tetragonal CaIrNiP2 in I-4m2, #119 was studied in OFR2, where its cell volume V equals 149.9 Å³, its number of formula units Z equals 2 and its volume per atom equals 14.99 Å³. Sc3Si2 in P4/mbm was studied in r²SCAN, where its cell volume V equals 193.9 Å³ and its number of formula units Z equals 2.